Formula & Symmetry & Case & Functional & Result \\
\hline
PdGe & P2₁3 & - & SevenNet-0 (machine-learned potential) & wavenumber of the lowest-lying optical phonon at the Brillouin zone centre (negative if imaginary) 42.07 cm⁻¹ \\
Ca₅MgS₆ & C2/m & - & DFT (PBEsol) & wavenumber of the lowest-lying optical phonon at the Brillouin zone centre (negative if imaginary) 146.9 cm⁻¹; mean high-frequency relative permittivity 5.285; directionally averaged long-wavelength refractive index 2.299 \\
Sn₂Ge₃C & P3m1 & (10-10)-plane biaxial strain: +2.4%, cell clamped out of plane & r2SCAN meta-GGA & wavenumber of the lowest-lying optical phonon at the Brillouin zone centre (negative if imaginary) 49.53 cm⁻¹ \\
Pd₂AuSn & Fm-3m & - & MACE-MPA-0 (machine-learned potential) & wavenumber of the lowest-lying optical phonon at the Brillouin zone centre (negative if imaginary) 101.3 cm⁻¹ \\
K2NiF4-type Ba₂SnO₄ & - & - & PBEsol0 & wavenumber of the lowest-lying optical phonon at the Brillouin zone centre (negative if imaginary) 92.22 cm⁻¹ \\
LuTiN2 & R-3m & on the lattice of YTiN2 & r2SCAN meta-GGA & wavenumber of the lowest-lying optical phonon at the Brillouin zone centre (negative if imaginary) 142.7 cm⁻¹; 300 K lattice-scattering resistivity in the basal plane 29.82 μΩ-cm; phonon-limited resistivity along the c axis at 300 K 24.94 μΩ-cm; electron-phonon interaction constant lambda 0.605; electron MFP at 300 K 4.042 nm \\
Li₄ZrS₄ & I-42m & - & SevenNet-0 (machine-learned potential) & wavenumber of the lowest-lying optical phonon at the Brillouin zone centre (negative if imaginary) 108.2 cm⁻¹ \\
TiPd7 & Fm-3m & +3% biaxial strain in the (001) plane & r2SCAN meta-GGA & wavenumber of the lowest-lying optical phonon at the Brillouin zone centre (negative if imaginary) -38.84 cm⁻¹ \\
ordered W₀.₅Mo₀.₅O₃ & R3m & under 2 GPa pressure & DFT (PBEsol) & wavenumber of the lowest-lying optical phonon at the Brillouin zone centre (negative if imaginary) -60.32 cm⁻¹ \\
BaWO₄ & P2₁/m & - & DFT (PBEsol) & wavenumber of the lowest-lying optical phonon at the Brillouin zone centre (negative if imaginary) -56.73 cm⁻¹ \\
LaLiBi2 & P4/nmm & - & PET-OMat-S (machine-learned potential) & wavenumber of the lowest-lying optical phonon at the Brillouin zone centre (negative if imaginary) 45.74 cm⁻¹ \\
K₂TeBr₄I₂ & I4/m & biaxially strained by +3% in the (001) plane & DFT (PBEsol) & wavenumber of the lowest-lying optical phonon at the Brillouin zone centre (negative if imaginary) 11.92 cm⁻¹; mean high-frequency relative permittivity 4.504; directionally averaged long-wavelength refractive index 2.122; birefringence n∥ − n⊥ relative to the optic axis 0.204 \\